DFT results

| Compound | Symmetry | Method | Net moment [μB/atom] |
|---|---|---|---|
| LiCoP2O7 | P21 | r²SCAN+U | 0.00 |
| MoAl | P-3m1 | r2SCAN meta-GGA | 0.00 |